Calculated properties

* Ru3Lu/a-HfO2: r2SCAN with HSE06 band edges (remark: a learned potential made the glass; doubtful) hole barrier 4.06 eV
* largely disordered CaNi/a-Al2O3, interfacial oxygen 7 nm⁻²: r2SCAN with HSE06 band edges (remark: a learned potential made the glass; doubtful) hole barrier 5.344 eV
* tetragonal TiAl(101)/monoclinic Bi2Se3O10(110) contact: r2SCAN+rVV10 with HSE06 band edges (remark: this method failed a lab check: a barrier's change between two metals on one substrate) hole barrier 3.10 eV
* OsRu/a-ZrO2: r2SCAN with HSE06 band edges (remark: a learned potential made the glass; doubtful) hole barrier 3.395 eV
* crystalline HfW/a-Al2O3: r2SCAN with HSE06 band edges (remark: a learned potential made the glass; doubtful) hole barrier 4.721 eV
* crystalline HfMoN2/a-ZrO2, interfacial oxygen 2 nm⁻²: r2SCAN with HSE06 band edges (remark: a learned potential made the glass; doubtful) hole barrier 3.951 eV
* crystalline Ta3WN4/a-ZrO2, interfacial oxygen 7 nm⁻²: r2SCAN with HSE06 band edges (remark: a learned potential made the glass; doubtful) hole barrier 2.905 eV
* crystalline WN/a-HfO2: r2SCAN with HSE06 band edges (remark: a learned potential made the glass; doubtful) hole barrier 4.102 eV
* CdLu on amorphous ZrO2: r2SCAN with HSE06 band edges (remark: a learned potential made the glass; doubtful) hole barrier 4.338 eV
* ScW on amorphous SiO2: r2SCAN with HSE06 band edges (remark: a learned potential made the glass; doubtful) hole barrier 5.89 eV
* a-MgSiO3/4H-SiC interface: r2SCAN with hybrid band edges (remark: a learned potential made the glass) hole barrier 2.814 eV
* MoSb/a-SiO2: r2SCAN with HSE06 band edges (remark: a learned potential made the glass; doubtful) hole barrier 4.794 eV
* Fm-3m Co2MnSi(111) on R-3m Bi2GeTe4(0001): r2SCAN+rVV10 with HSE06 band edges (remark: this method failed a lab check: a barrier's change between two metals on one substrate) hole barrier 0.531 eV
* crystalline Ti3Pt/a-Al2O3, interfacial oxygen 4.5 nm⁻²: r2SCAN with HSE06 band edges (remark: a learned potential made the glass; doubtful) hole barrier 4.304 eV
* crystalline MoN/a-HfO2, interfacial oxygen 7 nm⁻²: r2SCAN with HSE06 band edges (remark: a learned potential made the glass; doubtful) hole barrier 2.68 eV
* W3Lu/a-ZrO2: r2SCAN with HSE06 band edges (remark: a learned potential made the glass; doubtful) hole barrier 4.32 eV
* Ir3Tc/a-SiO2: r2SCAN with HSE06 band edges (remark: a learned potential made the glass; doubtful) hole barrier 4.503 eV
* Pt3Ga on amorphous SiO2: r2SCAN with HSE06 band edges (remark: a learned potential made the glass; doubtful) hole barrier 4.372 eV
* CrTi/a-SiO2: r2SCAN with HSE06 band edges (remark: a learned potential made the glass; doubtful) hole barrier 5.527 eV
* IrNi/a-HfSiO4: r2SCAN with HSE06 band edges (remark: a learned potential made the glass; doubtful) hole barrier 3.867 eV
* a-CaMgO2/GaN interface: r2SCAN with hybrid band edges (remark: a learned potential made the glass) hole barrier 1.536 eV
* Bi3Nb on amorphous Al2O3: r2SCAN with HSE06 band edges (remark: a learned potential made the glass; doubtful) hole barrier 4.16 eV